DFT results

1. Sc3TiCu4 in P4/mmm: DFT (r2SCAN) closest Ti–Cu contact distance 2.66 Å, closest Sc–Cu contact distance 2.78 Å
2. Sc4Rh2PdZn in R-3m, rhombohedral: DFT (r2SCAN) closest Sc–Pd contact distance 2.81 Å, closest Sc–Rh contact distance 2.81 Å, closest Sc–Zn contact distance 2.83 Å